Computed values

| Crystal | Symmetry | Case | Theory | Work function [eV] |
|---|---|---|---|---|
| cobalt nickel silicide (CoNi2Si6) | C2/c, #15 | (100) surface, ISPIN = 1 | DFT-PBEsol | 4.9 |